{"formula": "VFe3Ni12", "sg": "P4/mmm", "xc": "r2SCAN", "energy above hull (E_hull) [meV atom⁻¹]": 15, "cohesive energy [eV/atom]": 4.80, "electronic density of states at the Fermi level N(EF) [per eV per atom]": 0.58, "unrenormalised electronic heat capacity coefficient [mJ/(mol K²)]": 21.8, "density [g/cm³]": 8.82}
{"formula": "Co3Ir4Ru", "sg": "No. 123", "case": "(110) facet, film 3.7 angstroms in thickness", "xc": "PBEsol+DMFT", "Sommerfeld coefficient γ [mJ/(mol K²)]": 106.24}
{"formula": "Ir4Zr3Ge2Si2", "sg": "No. 71", "xc": "r2SCAN", "energy above hull (E_hull) [meV atom⁻¹]": 20, "cohesive energy [eV/atom]": 6.68, "electronic density of states at the Fermi level N(EF) [per eV per atom]": 0.54, "unrenormalised electronic heat capacity coefficient [mJ/(mol K²)]": 14.0, "density [g/cm³]": 11.61, "ΔEf with SOC [eV/atom]": -0.968}
{"formula": "zirconium monotelluride (ZrTe)", "sg": "No. 129", "xc": "PET-OMAD-S (machine-learned potential)", "remark": "doubtful: it relaxed to a cell whose proportions differ from the given one's by over 8%", "entropy S at T = 298.15 K [J/(mol K)]": 75.66}
{"formula": "ReTl2KBr8", "sg": "No. 10", "xc": "r2SCAN+rVV10", "energy above hull (E_hull) [meV atom⁻¹]": 89, "cohesive energy [eV/atom]": 2.93, "electronic density of states at the Fermi level N(EF) [per eV per atom]": 0.26, "unrenormalised electronic heat capacity coefficient [mJ/(mol K²)]": 7.2, "density [g/cm³]": 5.35, "ΔEf with SOC [eV/atom]": -0.778}
{"formula": "ZnCaSrSb2", "sg": "No. 36", "xc": "r2SCAN+rVV10", "entropy of lattice vibrations at 50 K [J/(mol K)]": 30.0, "entropy of lattice vibrations at 100 K [J/(mol K)]": 83.0, "entropy of lattice vibrations at 200 K [J/(mol K)]": 157.5, "entropy of lattice vibrations at 298 K [J/(mol K)]": 205.0, "entropy of lattice vibrations at 600 K [J/(mol K)]": 290.5, "entropy of lattice vibrations at 1000 K [J/(mol K)]": 354.0}
{"formula": "Ni6Y2La", "sg": "No. 191", "xc": "r2SCAN", "energy above hull (E_hull) [meV atom⁻¹]": 35, "cohesive energy [eV/atom]": 4.76, "electronic density of states at the Fermi level N(EF) [per eV per atom]": 0.40, "unrenormalised electronic heat capacity coefficient [mJ/(mol K²)]": 8.46, "density [g/cm³]": 6.96}
{"formula": "GaNi5As", "sg": "No. 123", "xc": "PBEsol+DMFT", "Sommerfeld coefficient γ [mJ/(mol K²)]": 3.591}
{"formula": "AgSbTeS", "sg": "No. 62", "xc": "r2SCAN+rVV10, harmonic", "upper-to-lower edge frequency ratio of the lowest phonon band gap (r2SCAN, 1 if no gap)": 1.06, "vibrational zero-point energy at the r²SCAN level [meV atom⁻¹]": 23.0, "r²SCAN-calculated S_vib at 298 K [J/(mol K)]": 179.6}
{"formula": "AgNi4Se8", "sg": "No. 216", "case": "+2.4% strain applied along the [111] axis", "xc": "PBEsol+DMFT", "Sommerfeld coefficient γ [mJ/(mol K²)]": 24.66}
{"formula": "FeCo3O8", "sg": "No. 9", "xc": "r2SCAN+U", "heat capacity at 50 K and constant volume [J/(mol K)]": 14, "heat capacity at 100 K and constant volume [J/(mol K)]": 56, "heat capacity at 200 K and constant volume [J/(mol K)]": 150, "heat capacity at 298 K and constant volume [J/(mol K)]": 210, "heat capacity at 600 K and constant volume [J/(mol K)]": 271, "heat capacity at 1000 K and constant volume [J/(mol K)]": 289}
{"formula": "BiAgSCl2", "sg": "No. 63", "xc": "r2SCAN", "entropy of lattice vibrations at 50 K [J/(mol K)]": 44.0, "entropy of lattice vibrations at 100 K [J/(mol K)]": 94.5, "entropy of lattice vibrations at 200 K [J/(mol K)]": 165.5, "entropy of lattice vibrations at 298 K [J/(mol K)]": 212.0, "entropy of lattice vibrations at 600 K [J/(mol K)]": 297.0, "entropy of lattice vibrations at 1000 K [J/(mol K)]": 360.5}
{"formula": "Nb3C2As", "sg": "No. 194", "xc": "r2SCAN", "energy above hull (E_hull) [meV atom⁻¹]": 62, "cohesive energy [eV/atom]": 6.89, "electronic density of states at the Fermi level N(EF) [per eV per atom]": 0.63, "unrenormalised electronic heat capacity coefficient [mJ/(mol K²)]": 8.88, "density [g/cm³]": 7.86}
{"formula": "Co4IrZr", "sg": "No. 216", "case": "+1.5% strain applied along the [001] axis", "xc": "PBEsol+DMFT", "Sommerfeld coefficient γ [mJ/(mol K²)]": 94.68}
{"formula": "NiZr6N3", "sg": "P21/m", "xc": "r2SCAN", "energy above hull (E_hull) [meV atom⁻¹]": 93, "cohesive energy [eV/atom]": 6.55, "electronic density of states at the Fermi level N(EF) [per eV per atom]": 0.48, "unrenormalised electronic heat capacity coefficient [mJ/(mol K²)]": 11.4, "density [g/cm³]": 6.96}
{"formula": "AlFeMnW", "sg": "No. 216", "case": "(001) in-plane biaxial strain of +1%", "xc": "PBEsol+DMFT", "Sommerfeld coefficient γ [mJ/(mol K²)]": 1.528}
{"formula": "BiSnAu2Ba", "sg": "No. 119", "xc": "r2SCAN+rVV10", "energy above hull (E_hull) [meV atom⁻¹]": 68, "cohesive energy [eV/atom]": 3.73, "electronic density of states at the Fermi level N(EF) [per eV per atom]": 0.36, "unrenormalised electronic heat capacity coefficient [mJ/(mol K²)]": 4.25, "density [g/cm³]": 10.44, "ΔEf with SOC [eV/atom]": -0.552}
{"formula": "IrCuNi", "sg": "No. 74", "case": "under 4.5 GPa pressure", "xc": "PBEsol+DMFT", "Sommerfeld coefficient γ [mJ/(mol K²)]": 12.876}
{"formula": "CoCd6", "sg": "No. 148", "xc": "PBEsol+DMFT", "Sommerfeld coefficient γ [mJ/(mol K²)]": 14.686}
{"formula": "ordered Mo0.5W1.5IrNi", "sg": "No. 42", "xc": "PBEsol+DMFT", "Sommerfeld coefficient γ [mJ/(mol K²)]": 7.348}
{"formula": "zinc tetracyanoborate (ZnB2C8N8)", "sg": "No. 164", "xc": "r2SCAN+rVV10", "entropy of lattice vibrations at 50 K [J/(mol K)]": 38, "entropy of lattice vibrations at 100 K [J/(mol K)]": 112, "entropy of lattice vibrations at 200 K [J/(mol K)]": 253, "entropy of lattice vibrations at 298 K [J/(mol K)]": 365, "entropy of lattice vibrations at 600 K [J/(mol K)]": 606, "entropy of lattice vibrations at 1000 K [J/(mol K)]": 811}
{"formula": "CuNiAs", "sg": "No. 129", "xc": "r2SCAN", "energy above hull (E_hull) [meV atom⁻¹]": 67, "cohesive energy [eV/atom]": 3.94, "electronic density of states at the Fermi level N(EF) [per eV per atom]": 0.62, "unrenormalised electronic heat capacity coefficient [mJ/(mol K²)]": 4.35, "density [g/cm³]": 8.23}
{"formula": "NiPt3", "sg": "No. 123", "case": "+0.8% strain applied along the [001] axis", "xc": "PBEsol+DMFT", "Sommerfeld coefficient γ [mJ/(mol K²)]": 21.568}
{"formula": "ordered Zr0.5Hf0.5NiGe2", "sg": "No. 99", "xc": "PBEsol+DMFT", "Sommerfeld coefficient γ [mJ/(mol K²)]": 5.700}
{"formula": "RhLaPF", "sg": "No. 129", "case": "(100) facet, film 5.8 angstroms in thickness", "xc": "PBEsol+DMFT", "Sommerfeld coefficient γ [mJ/(mol K²)]": 6.440}
{"formula": "CaNiN", "sg": "P4/mmm", "case": "+1.6% uniaxial strain along [001]", "xc": "PBEsol+DMFT", "Sommerfeld coefficient γ [mJ/(mol K²)]": 6.078}
{"formula": "TiGeSi", "sg": "No. 15", "xc": "PBEsol+DMFT", "Sommerfeld coefficient γ [mJ/(mol K²)]": 2.937}
{"formula": "Ta3C2", "sg": "No. 164", "xc": "r2SCAN", "energy above hull (E_hull) [meV atom⁻¹]": 24, "cohesive energy [eV/atom]": 8.51, "electronic density of states at the Fermi level N(EF) [per eV per atom]": 0.27, "unrenormalised electronic heat capacity coefficient [mJ/(mol K²)]": 3.15, "density [g/cm³]": 14.75, "ΔEf with SOC [eV/atom]": -0.691}
{"formula": "MnCoGa2", "sg": "P4/mmm", "xc": "r2SCAN", "energy above hull (E_hull) [meV atom⁻¹]": 49, "cohesive energy [eV/atom]": 3.59, "electronic density of states at the Fermi level N(EF) [per eV per atom]": 0.40, "unrenormalised electronic heat capacity coefficient [mJ/(mol K²)]": 3.76, "density [g/cm³]": 8.22}
{"formula": "AlAgMg2Te4", "sg": "No. 121", "xc": "PBEsol", "lowest zone-centre optic mode frequency (negative when imaginary) [cm^-1]": 36.60, "mean high-frequency relative permittivity": 7.016, "linear CTE α_avg (300 K) [×10⁻⁶ K⁻¹]": 4.254, "Grüneisen constant γ at 300 K": 0.435, "CP(T = 300 K) [J/(mol K)]": 188.56, "entropy S at T = 298.15 K [J/(mol K)]": 324.16}
{"formula": "ordered Si0.25Ge0.75O2", "sg": "No. 5", "xc": "r2SCAN", "linear CTE α_avg (300 K) [×10⁻⁶ K⁻¹]": 13.63, "Grüneisen constant γ at 300 K": 0.425, "CP(T = 300 K) [J/(mol K)]": 50.58, "entropy S at T = 298.15 K [J/(mol K)]": 54.51}
{"formula": "PtNb2", "sg": "No. 140", "xc": "PBEsol+DMFT", "Sommerfeld coefficient γ [mJ/(mol K²)]": 7.542}